compound	symmetry	method	result
Pd7MgAs2Te2	I4/mmm, #139	DFT (r2SCAN)	bulk modulus 107 GPa
In4Au3	C2/m, #12	DFT (r2SCAN)	elastic constant (C11) 92.1 GPa; elastic constant (C12) 71.7 GPa; elastic constant (C13) 62.5 GPa; elastic constant (C22) 91.3 GPa; elastic constant (C23) 62.3 GPa; elastic constant (C33) 152 GPa